{"compound": "TiSnS3Se", "space_group": "Pm", "system": "at 2 GPa", "method": "PBEsol+DMFT", "γ_el [mJ/(mol K²)]": 2.916}
{"compound": "tetragonal Hf3RuRh2", "space_group": "P4/mmm", "method": "PBEsol+DMFT", "γ_el [mJ/(mol K²)]": 11.322}
{"compound": "Hf3NbSe7Te", "space_group": "P3m1", "method": "PBEsol+DMFT", "γ_el [mJ/(mol K²)]": 8.71}
{"compound": "ZrVC", "space_group": "Cmmm", "method": "PBEsol+DMFT", "γ_el [mJ/(mol K²)]": 5.502}